First-principles data

AsOF [Pna21] was studied in rVV10 (remark: doubtful: it relaxed to a cell whose proportions differ from the given one's by over 8%; without LO-TO splitting), where its highest zone-center phonon frequency equals 727 cm⁻¹. ordered Ba0.5Sr0.5Te [P4/mmm] (at a pressure of 2 GPa) was studied in r2SCAN (remark: without LO-TO splitting), where its highest zone-center phonon frequency equals 132 cm⁻¹. In5NP2As2 [R3m] (at a pressure of 4 GPa) was studied in GFN1-xTB (tight binding) (remark: without LO-TO splitting), where its highest zone-center phonon frequency equals 463 cm⁻¹. Within PET-OMat-S (machine-learned potential), YTi2Ge2 [I4/mmm] (remark: without LO-TO splitting) is found to have a highest zone-center phonon frequency of 288 cm⁻¹.